1. Sr$_2$C$_3$ (Pnnm): PBEsol (remark: doubtful) effective mass of electrons 0.65 m_e